First-principles data

Within r2SCAN+rVV10, La3PtSe2 (Immm) is found to have an atomic volume of 28 A^3/atom.

FeIrNiAl (Pmmm) was studied in DFT (PBEsol) (remark: without LO-TO splitting), where its highest-frequency Γ mode without LO–TO splitting equals 350 cm-1.

TiMo2 (Cmcm) was studied in DFT (r2SCAN), where its ρ equals 8.447 g/cc, its mean distance to the closest neighbouring atom equals 2.708 Å, its unit-cell parameter a equals 4.400 Å, its lattice parameter b equals 13.58 Å, its lattice parameter c equals 3.156 Å and its avg. NN distance at the Ti site (8 neighbors) equals 2.761 Å.

Within DFT (r2SCAN), MAX-phase Hf2SnN is found to have a formation enthalpy of -1.1 eV/atom.

TlAgIrBr6 (P312) was studied in r2SCAN+rVV10, where its net magnetization equals 0.1 μB/atom.

BaCaNb4O12 (P4/mmm) was studied in DFT (r2SCAN), where its V_zz(Ba) equals 2.38 ×10²¹ V/m², its quadrupole asymmetry parameter for barium equals 0.06, its size of the Ba NMR quadrupolar coupling C_Q equals 13.6 MHz, its position of the highest-frequency peak in the barium NQR spectrum equals 6.80 MHz, its V_zz(Ca) equals -0.39 ×10²¹ V/m² and its quadrupole asymmetry parameter for calcium equals 0.09.

The F(Te) defect in MgCd4Te5 (I-4m2) (site 4f at 0 0.5 0.05) was studied in r2SCAN+rVV10 with HSE06 band edges, where its zero-phonon line for electron capture in charge state 0 equals 0.94 eV and its Franck–Condon relaxation energy on electron trapping by the 0 charge state equals 1.31 eV.

Ir3Ga2B (Pmm2) was studied in DFT (r2SCAN), where its unscreened Drude ħω_p equals 5.35 eV, its smallest principal value of unscreened ħω_p equals 4.64 eV, its lowest plasmon excitation energy equals 23.38 eV, its solar absorptance of an opaque sample equals 46 %, its daylight transmittance of a 10 nm film equals 30 % and its hyperbolic bandwidth equals 0.00 eV.

Li2AlBSe4 (I-4) was studied in DFT (PBEsol), where its hole conductivity effective mass (directional harmonic mean) equals 0.437 m_e, its shear modulus (VRH average) equals 20.68 GPa, its Young's modulus (Voigt–Reuss–Hill average) equals 54.13 GPa, its elastic modulus C11 equals 74.05 GPa and its elastic modulus C12 equals 25.98 GPa.

Within r2SCAN+U, Ag2MnF5 (C2/c) is found to have a c-axis hole effective mass of 4.9 m_e, a m_h* (∥ b) of 13 m_e and a hole effective mass along a* of 36 m_e.

The Mg(Al) defect in CuHg2AlS4 (I-4) was studied in r2SCAN with HSE06 band edges, where its (0/-1) thermodynamic transition level above the valence band edge equals 0.07 eV and its (0/-1) thermodynamic transition level below the conduction band edge equals 1.26 eV.

Gd2Pd2O5 (P4_2/m) was studied in DFT (r2SCAN), where its ΔE to next VB (same spin) equals 0.05 eV.

NaEr(SO4)2 (P2_1/m) was studied in DFT (r2SCAN) (remark: 4f levels left out), where its E_hull equals 0.0 meV/atom and its ρ equals 4.23 g/cc. When NaEr(SO4)2 (phase not stated) is measured, the density is 4.1 g/cm³ (pycnometry).

The (201) face of Ga5O6N (C2/m) was studied in r2SCAN+rVV10, where its surface energy γ equals 1.4 J/m^2.

Within r2SCAN+rVV10, SrAl2Te4 (P4/nbm) is found to have a m_e* of 0.30 m_e.

Y3ScBi4O12 (Pm) was studied in DFT (r2SCAN), where its atomic volume equals 15 A^3/atom.

Within DFT (r2SCAN), CaAg4Al8 (I4/mmm) is found to have a N_3d(E_F) of Ca in states/(eV·Ca atom) of 0.30, a N_4d(E_F) of Ag in states/(eV·Ag atom) of 0.055 and a N_3p(E_F) of Al in states/(eV·Al atom) of 0.20.

Within DFT (r2SCAN), RbZn2(HPO4)(PO4) (P-1) is found to have a high-frequency edge of the phonon DOS of 3094 cm-1, a maximum ω_LO(Γ) of 3094 cm-1, an average phonon frequency of 526 cm-1, a Debye temperature θ_D from the average phonon frequency of 1009 K, a max. phononic bandgap width of 1696 cm-1 and a vibrational energy at 0 K of 97.8 meV/atom.

The S(Si) defect in Ag10Si3S11 (P-1) (site 2i at 0.3 0.51 0.3, in the growth that favours it most) was studied in r2SCAN with HSE06 band edges (remark: further charges may be stable), where its formation energy with the Fermi level at midgap equals 1.93 eV.

Ca2PuIr2 (Immm) was studied in DFT (r2SCAN), where its free-carrier plasma frequency equals 2.80 eV, its square root of the mean-square Fermi velocity equals 3.88 ×10⁵ m/s, its product of resistivity and mean free path equals 27.6 ×10⁻¹⁶ Ω m², its lowest Drude plasma frequency equals 1.33 eV, its highest plasma frequency ω_p in any direction equals 3.45 eV and its resistivity scaling figure of merit ρλ for the best axis equals 17.5 ×10⁻¹⁶ Ω m².

Within DFT (r2SCAN), Sc4Ni2RhIn (R-3m) is found to have a nearest-neighbour Sc–Rh distance of 2.65 Å, a nearest-neighbour Sc–Ni distance of 2.76 Å and a nearest-neighbour Sc–In distance of 2.91 Å.

Y2Cu7 (R-3m) was studied in DFT (r2SCAN), where its g(E_F) equals 0.62 per eV per atom.

ScRu2Ga (P4/mmm) was studied in DFT (r2SCAN), where its net magnetization equals 0.1 μB/atom.

Within hybrid DFT (HSE06), the (001) face of SrAl2S4 (Fddd) (a half-occupied layer of Sr termination above S, from the bulk band edges) is found to have a CBM depth below vacuum of 0.3 eV.

Within hybrid DFT (HSE06), ZrTaSi (P-62m) is found to have a calculated energy band gap of 0.0 eV.

AlB3Sb2As2 (Cm) was studied in r2SCAN+SOC (remark: doubtful: it includes the strain energy of another functional's geometry), where its formation enthalpy equals 0.2 eV/atom.

Hg2ZnTe3 (Cc) was studied in DFT (PBEsol), where its formation enthalpy equals -0.2 eV/atom.

Na3Pu2SbTe6 (C2/m) was studied in r2SCAN+rVV10, where its avg. Bader vol. (Na) equals 10.2 Å^3, its avg. Bader vol. (Pu) equals 23.4 Å^3, its avg. Bader vol. (Sb) equals 24.9 Å^3 and its avg. Bader vol. (Te) equals 47.1 Å^3.

Within DFT (r2SCAN), Pd6CuSb (Fm-3m) is found to have a K_0 of 171 GPa.

Mn3PtS8 (R-3m) was studied in r2SCAN+rVV10, where its calculated slope of the minimum direct gap vs. ln(V/V_0) equals 1.08 eV, its slope of ln(magnetic moment) vs. ln(volume) equals 0.24 and its bulk modulus equals 30.6 GPa.

ScCo2RhC (P4/mmm) was studied in DFT (r2SCAN), where its solar absorptance of an opaque sample equals 48 %, its daylight transmittance of a 10 nm film equals 21 %, its hyperbolic bandwidth equals 0.00 eV and its interband ε_2 averaged over 800–2500 nm equals 29.

Within r2SCAN+rVV10, AsTe (C2) (remark: has imaginary modes; without LO-TO splitting) is found to have a highest-frequency Γ mode without LO–TO splitting of 226 cm-1.